First-principles data

Q: What does DFT-r2SCAN give for InCu2Sn4 (R-3m)?
A: The softest optical mode frequency at q = 0 (negative if unstable) is 52.89 cm-1.

Task: estimate the PET-OMat-S (machine-learned potential) result for V6NiPt (Pm-3) (on the lattice of Ta6NiPt).
Answer: softest optical mode frequency at q = 0 (negative if unstable) 58.32 cm-1

Task: estimate the rVV10 result for Cd$_2$Al$_2$Se$_5$ (P-3m1).
Answer: softest optical mode frequency at q = 0 (negative if unstable) 33.13 cm-1

Task: estimate the DFT-PBEsol result for Zn$_2$GeTe$_4$ (I-42m) (+1.5% uniaxial deformation along [100], cell otherwise fixed).
Answer: softest optical mode frequency at q = 0 (negative if unstable) 52.27 cm-1

Q: What does DFT-r2SCAN give for MnSiAl (P4$_2$/mmc) (remark: doubtful)?
A: The softest optical mode frequency at q = 0 (negative if unstable) is 68.99 cm-1.

Q: What does DFT-r2SCAN give for Al$_6$PSb$_5$ (Pmm2)?
A: The softest optical mode frequency at q = 0 (negative if unstable) is 52.67 cm-1, the mean phonon thermal conductivity κ$_{ph}$ at a temperature of 300 K is 28.73 W/(m K) and the average κ$_L$ at 300 K (isotopically pure) is 29.32 W/(m K).

Q: What does DFT-r2SCAN give for SnGeSi (P3m1) (-2% biaxial strain in the (0001) plane)?
A: The softest optical mode frequency at q = 0 (negative if unstable) is 47.26 cm-1.

Q: What does DFT-HSE06 give for Ti$_6$CSb (R-3)?
A: The softest optical mode frequency at q = 0 (negative if unstable) is 93.68 cm-1.

Task: estimate the PET-OMat-S+D3(BJ) (machine-learned potential) result for Na$_2$H$_{11}$PO$_8$ (Pmn2$_1$) (+3% uniaxial deformation along [100], cell otherwise fixed).
Answer: softest optical mode frequency at q = 0 (negative if unstable) 71.42 cm-1

Q: What does MACE-MPA-0 (machine-learned potential) give for Heusler TiFe2Sn (Fm-3m)?
A: The softest optical mode frequency at q = 0 (negative if unstable) is 227.6 cm-1.

Q: What does DFT (LDA) give for MnRu2Bi (Fm-3m)?
A: The softest optical mode frequency at q = 0 (negative if unstable) is 165.2 cm-1.

Q: What does DFT-PBEsol give for RbScTe$_2$ (P-3m1)?
A: The softest optical mode frequency at q = 0 (negative if unstable) is 61.61 cm-1.

Task: estimate the DFT-PBEsol result for Ca$_2$VN$_3$ (C2/c) (lattice parameters set to Ca$_2$NbN$_3$ values).
Answer: softest optical mode frequency at q = 0 (negative if unstable) -277.5 cm-1

Task: estimate the PET-MAD-S 1.6 (machine-learned potential) result for Zr2W3N5 (P-6m2).
Answer: softest optical mode frequency at q = 0 (negative if unstable) 70.93 cm-1

Task: estimate the DFT-PBEsol result for HfZrGa (P4/nmm).
Answer: softest optical mode frequency at q = 0 (negative if unstable) 76.60 cm-1

Q: What does DFT-PBEsol give for NbSiP (P4/nmm) ([001], [110] shear strain component = +1.5%)?
A: The softest optical mode frequency at q = 0 (negative if unstable) is 114.2 cm-1.

Q: What does DFT-r2SCAN give for TiMnAu$_4$ (C2/m)?
A: The softest optical mode frequency at q = 0 (negative if unstable) is 63.32 cm-1.

Task: estimate the DFT-PBEsol result for BaLaNO (R3m) (+1.5% (10-10) biaxial strain).
Answer: softest optical mode frequency at q = 0 (negative if unstable) 49.98 cm-1

Q: What does r²SCAN+D3(BJ) give for sodium tellurite (Na$_2$TeO$_3$) (P321)?
A: The softest optical mode frequency at q = 0 (negative if unstable) is -34.07 cm-1, the ε$_∞$ (isotropic average) is 2.998, the isotropically averaged refractive index n(λ → ∞) is 1.731 and the signed birefringence (n$_ε$ − n$_ω$) is -0.101.

Task: estimate the DFT-r2SCAN result for Sc$_3$Bi$_2$AgSe$_8$ (R3m).
Answer: softest optical mode frequency at q = 0 (negative if unstable) 46.88 cm-1

Q: What does DFT-PBEsol give for Cd$_3$SeTe$_2$ (I-4m2)?
A: The softest optical mode frequency at q = 0 (negative if unstable) is 31.37 cm-1, the mean phonon thermal conductivity κ$_{ph}$ at a temperature of 300 K is 4.277 W/(m K), the lattice thermal conductivity perpendicular to the c axis at 300 K is 4.636 W/(m K) and the average κ$_L$ at 300 K (isotopically pure) is 4.339 W/(m K).

Task: estimate the DFT-PBEsol result for WTaAl$_6$ (C2/m).
Answer: softest optical mode frequency at q = 0 (negative if unstable) 97.37 cm-1

Q: What does DFT-PBEsol give for CdHg$_3$TeSe$_3$ (Cm)?
A: The softest optical mode frequency at q = 0 (negative if unstable) is 20.89 cm-1.

Q: What does DFT-PBEsol give for Y2Si (I4/mcm)?
A: The softest optical mode frequency at q = 0 (negative if unstable) is -122.6 cm-1.